DFT results

Q: What does r2SCAN give for the Mössbauer hyperfine parameters of 99Ru in ScRu3Ga2 in P-3m1?
A: The site-averaged isomer shift δ_IS (rel. to Ru metal) is -0.48 mm/s.

Task: estimate the r2SCAN result for the 99Ru Mössbauer spectrum of Nb5Ru6Cu in Immm.
Answer: site-averaged isomer shift δ_IS (rel. to Ru metal) -0.05 mm/s

Task: estimate the r2SCAN result for the 99Ru Mössbauer spectrum of CaZr4Ru5 in P4/mmm.
Answer: site-averaged isomer shift δ_IS (rel. to Ru metal) -0.09 mm/s

Task: estimate the r2SCAN result for the Mössbauer hyperfine parameters of 99Ru in YRuIn in P21/m.
Answer: site-averaged isomer shift δ_IS (rel. to Ru metal) -0.21 mm/s